Computed values

Sr2Ag3Zn4Ga [P-4m2] / DFT (r2SCAN) / resistivity times mean free path along worst axis 25.3 ×10⁻¹⁶ Ω m²
Ti4CuC3 [P63/mmc] / DFT (r2SCAN) / resistivity times mean free path along worst axis 22.1 ×10⁻¹⁶ Ω m² / spin polarisation of current 4 %
HfFe2P2 [P-3m1, No. 164] / DFT (r2SCAN) / resistivity times mean free path along worst axis 19.0 ×10⁻¹⁶ Ω m²
Ca3AuZn2 [P4/mmm] / DFT (r2SCAN) / resistivity times mean free path along worst axis 12.2 ×10⁻¹⁶ Ω m²
La2Ni3RuSn4 [P-4m2, No. 115] / DFT (r2SCAN) / resistivity times mean free path along worst axis 43.2 ×10⁻¹⁶ Ω m²
CaMoB3 [P21/m, No. 11] / DFT (r2SCAN) / resistivity times mean free path along worst axis 35.6 ×10⁻¹⁶ Ω m²
Hg2Tl6Te3 [P-1, No. 2] / r2SCAN+rVV10 / resistivity times mean free path along worst axis 464 ×10⁻¹⁶ Ω m²
GdCo2SiC [Cmcm] / DFT (r2SCAN) / resistivity times mean free path along worst axis 40.9 ×10⁻¹⁶ Ω m²
Mg2InSn2 [P4/mbm, No. 127] / DFT (r2SCAN) / resistivity times mean free path along worst axis 22.5 ×10⁻¹⁶ Ω m²
La6Co2Zn [Immm] / DFT (r2SCAN) / resistivity times mean free path along worst axis 36.6 ×10⁻¹⁶ Ω m² / spin polarisation of current 2 %
CaLa2Ni6Pt3 [R-3m, No. 166] / DFT (r2SCAN) / resistivity times mean free path along worst axis 27.4 ×10⁻¹⁶ Ω m² / spin polarisation of current -7 %
Ca8CuAg2 [Cm] / DFT (r2SCAN) / resistivity times mean free path along worst axis 30.6 ×10⁻¹⁶ Ω m²
Ti6Si2B [P-62m] / DFT (r2SCAN) / resistivity times mean free path along worst axis 44.1 ×10⁻¹⁶ Ω m²
Zr3Mn2Rh [P4/mmm] / DFT (r2SCAN) / resistivity times mean free path along worst axis 86.1 ×10⁻¹⁶ Ω m²
Ag4Au2Sn3 [C2/m, No. 12] / DFT (r2SCAN) / resistivity times mean free path along worst axis 18.2 ×10⁻¹⁶ Ω m²
La4Ni2InB6 [R-3m] / DFT (r2SCAN) / resistivity times mean free path along worst axis 36.4 ×10⁻¹⁶ Ω m²
Sr4RhAg3 [Pmm2, No. 25] / DFT (r2SCAN) / resistivity times mean free path along worst axis 39.2 ×10⁻¹⁶ Ω m²
MoRhPt [Imm2, No. 44] / DFT (r2SCAN) / resistivity times mean free path along worst axis 17.4 ×10⁻¹⁶ Ω m²
SrCa2YS4 [P2/m, No. 10] / DFT (r2SCAN) / resistivity times mean free path along worst axis 32.5 ×10⁻¹⁶ Ω m²
Sc5Sb2 [Cmcm, No. 63] / DFT (r2SCAN) / resistivity times mean free path along worst axis 129 ×10⁻¹⁶ Ω m² / spin polarisation of current 1 %
LaIr3P [I4mm, No. 107] / DFT (r2SCAN) / resistivity times mean free path along worst axis 37.0 ×10⁻¹⁶ Ω m²
CaAgGa3 [Cmcm, No. 63] / DFT (r2SCAN) / resistivity times mean free path along worst axis 16.9 ×10⁻¹⁶ Ω m²
NbCo2B4 [Immm] / DFT (r2SCAN) / resistivity times mean free path along worst axis 20.3 ×10⁻¹⁶ Ω m²
Y2Sc2CSb2 [I4/mmm] / DFT (r2SCAN) / resistivity times mean free path along worst axis 25.4 ×10⁻¹⁶ Ω m² / spin polarisation of current 19 %